First-principles data

Formula & Space group & Functional & Remark & Result & expt. \\
\hline
monoclinic BaEu$_2$F$_8$ & C2/m, monoclinic & DFT-r2SCAN & - & convex hull distance ΔE$_{hull}$ 0.0 meV per atom; E$_{coh}$ 5.29 eV atom⁻¹; mass per unit volume 6.10 g/cm³ & - \\
orthorhombic Mg$_3$CdO$_4$ & Pmn2$_1$, orthorhombic & DFT-r2SCAN & - & convex hull distance ΔE$_{hull}$ 106 meV per atom; E$_{coh}$ 4.63 eV atom⁻¹; mass per unit volume 4.04 g/cm³ & - \\
GaI2Cl & P-1 & r2SCAN+rVV10 & - & convex hull distance ΔE$_{hull}$ 9 meV per atom; E$_{coh}$ 2.62 eV atom⁻¹; mass per unit volume 4.02 g/cm³; energy of formation including the spin-orbit interaction -0.800 eV atom⁻¹ & - \\
SmOF & R-3m & DFT-r2SCAN & 4f levels left out & convex hull distance ΔE$_{hull}$ 0.0 meV per atom; mass per unit volume 7.23 g/cm³ & SmOF (phase not stated): density = 7.17 g/cm³ \\
monoclinic ferrous orthotitanate (Fe$_2$TiO$_4$) & P2$_1$, monoclinic & r2SCAN+U & - & convex hull distance ΔE$_{hull}$ 45 meV per atom; mass per unit volume 4.95 g/cm³ & Fe2TiO4 (ulvospinel, Fd-3m): density = 4.776 g/cm³ \\
C4H10Cl4HfSe2 & P21 & r2SCAN+rVV10 & - & convex hull distance ΔE$_{hull}$ 53 meV per atom; E$_{coh}$ 4.02 eV atom⁻¹; mass per unit volume 2.88 g/cm³; energy of formation including the spin-orbit interaction -0.616 eV atom⁻¹ & - \\
tetragonal Na$_5$Pr$_4$Si$_4$O$_{16}$F & I$\bar{4}$, tetragonal & DFT-r2SCAN & 4f levels left out & convex hull distance ΔE$_{hull}$ 0.0 meV per atom; mass per unit volume 4.46 g/cm³ & - \\
monoclinic C$_6$H$_{16}$MgO$_8$ & P2$_1$/c, monoclinic & r2SCAN+rVV10 & - & convex hull distance ΔE$_{hull}$ 50 meV per atom; E$_{coh}$ 4.39 eV atom⁻¹; mass per unit volume 1.54 g/cm³ & - \\
orthorhombic TbYAg$_2$Se$_4$ & Cmm2, orthorhombic & DFT-r2SCAN & 4f levels left out & convex hull distance ΔE$_{hull}$ 0.0 meV per atom; mass per unit volume 6.56 g/cm³ & - \\
triclinic C$_{10}$H$_{13}$Cl$_2$N$_3$O$_4$ & P$\bar{1}$, triclinic & r2SCAN+rVV10 & - & convex hull distance ΔE$_{hull}$ 228 meV per atom; E$_{coh}$ 4.65 eV atom⁻¹; mass per unit volume 1.67 g/cm³ & - \\
Ag6TaNbS8 & P-4m2 & r2SCAN+rVV10 & - & convex hull distance ΔE$_{hull}$ 37 meV per atom; E$_{coh}$ 4.18 eV atom⁻¹; mass per unit volume 4.52 g/cm³; energy of formation including the spin-orbit interaction -0.509 eV atom⁻¹ & - \\
rhombohedral Y$_3$Ag$_4$AsS$_8$ & R$\bar{3}$m, rhombohedral & DFT-r2SCAN & - & convex hull distance ΔE$_{hull}$ 72 meV per atom; E$_{coh}$ 4.29 eV atom⁻¹; mass per unit volume 5.12 g/cm³ & - \\
tetragonal HoAgTe$_2$ & P$\bar{4}$2$_1$m, tetragonal & r2SCAN+rVV10 & 4f levels left out & convex hull distance ΔE$_{hull}$ 0.0 meV per atom; mass per unit volume 7.62 g/cm³; energy of formation including the spin-orbit interaction -1.056 eV atom⁻¹ & HoAgTe2 (trigonal, CuScS2 type, P3m1): density = 7.8 g/cm³ (X-ray) \\
CsKPuF6 & P-31c & DFT-r2SCAN & - & convex hull distance ΔE$_{hull}$ 66 meV per atom; E$_{coh}$ 4.63 eV atom⁻¹; mass per unit volume 4.00 g/cm³; energy of formation including the spin-orbit interaction -3.526 eV atom⁻¹ & - \\
triclinic CH$_6$Br$_3$MnP & P1, triclinic & r2SCAN+rVV10 & - & convex hull distance ΔE$_{hull}$ 0.0 meV per atom; E$_{coh}$ 3.26 eV atom⁻¹; mass per unit volume 2.94 g/cm³ & - \\
orthorhombic TlAgCu$_2$Br$_4$ & I222, orthorhombic & r2SCAN+rVV10 & - & convex hull distance ΔE$_{hull}$ 57 meV per atom; E$_{coh}$ 2.94 eV atom⁻¹; mass per unit volume 5.78 g/cm³; energy of formation including the spin-orbit interaction -0.447 eV atom⁻¹ & - \\